First-principles data

cubic RaSrMgMoO₆ (space group #216) by DFT (r2SCAN) => minimum optical phonon frequency ω_min at the Γ point (imaginary modes negative) 51.91 cm-1, ⟨ε_∞⟩ 4.473, long-wavelength refractive index n_∞ averaged over polarisation directions 2.115, Δn (n_e − n_o) 0.000
InGa2P2As (space group I-4m2), at 2 GPa by DFT (r2SCAN) => minimum optical phonon frequency ω_min at the Γ point (imaginary modes negative) 73.60 cm-1, κ_l,avg (300 K) 38.66 W/(m K), phonon thermal conductivity κ_ph in the plane normal to c at 300 K 41.87 W/(m K), average lattice thermal conductivity of the isotopically pure crystal at 300 K 39.47 W/(m K)
Cs2SrPuO4 (space group P2/m) by DFT (r2SCAN) => electron effective mass m_e* at 9° to [101̄] 1.8 m₀, electron effective mass m_e* at 2° to [101] 6.1 m₀, m_e* along b 6.4 m₀
Ag2CdGeTe3Se (space group Cm) by r2SCAN+SOC (remark: The undoped crystal's own electrons and holes change the coefficient by 10 μV/K or more up to 10¹⁸ per cm³ at 300 K, up to 10¹⁹ at 600 K and up to 10²⁰ at 900 K, and the second set's often at heavier doping and lower temperature too. Those values, of which some even have their sign reversed, hang on the gap, and on giving electrons and holes the same relaxation time. r2SCAN usually makes a gap too narrow. HSE06 gives these bands a gap of 0.50 eV) => undoped Seebeck coefficient along the best-conducting direction at 300 K -47 uV/K, undoped Seebeck coefficient along the best-conducting direction at 600 K -38 uV/K, undoped Seebeck coefficient along the best-conducting direction at 900 K -18 uV/K, thermopower S at 300 K (undoped, direction of second-highest electrical conductivity) -238 uV/K, thermopower S at 600 K (undoped, direction of second-highest electrical conductivity) -134 uV/K, thermopower S at 900 K (undoped, direction of second-highest electrical conductivity) -167 uV/K
orthorhombic BaPdS₂ (space group #63), F substitutional on S by r2SCAN+rVV10 with HSE06 band edges => donor level (0/1+) above E_v 0.77 eV, donor ionization energy (0/1+) 0.42 eV, acceptor ionization energy (1−/0) 0.81 eV, acceptor level (1−/0) below E_c 0.38 eV
tetragonal In₂GeTe (space group #122), (001) biaxial strain, ε = -1.6% by DFT-PBEsol => minimum optical phonon frequency ω_min at the Γ point (imaginary modes negative) 35.46 cm-1
silicon clathrate VIII by DFT (r2SCAN) => highest polar LO phonon frequency 517 cm-1 [experiment: Si (diamond, Fd-3m): zone-centre LO phonon 520.7 cm⁻¹ (298 K, unstrained, Raman)]
tetragonal CeCoPH (space group #129) by DFT (r2SCAN) => CIE 1976 lightness 76, CIELAB a* (+ red, − green) -3, b* value 12, CIELAB chroma 12
P4mm BaTiO3(110) on Imma NiFe2O4(100) [spinel (110)] by r2SCAN+rVV10 => work per unit area to separate the interface into two free surfaces 2.56 J m⁻², shortest interatomic distance across the interface 1.89 Å, potential step due to the interface dipole -0.937 eV
orthorhombic Sn₂BiPSe₅ (space group #36) by DFT-PBEsol => mass per unit volume 6.045 g/cm³, nearest-neighbor distance averaged over all atoms 2.682 Å, lattice parameter a 3.848 Å, lattice parameter b 16.80 Å, cell length c 14.82 Å, mean distance between the phosphorus site and the 6 closest atoms 2.601 Å
trigonal CoRh₅ (space group #164) by DFT (r2SCAN) => total magnetic moment per atom 0.5 Bohr magnetons per atom
MnSb3(PO4)4 (space group Pm) by hybrid DFT (HSE06) => calculated band gap 0.0 eV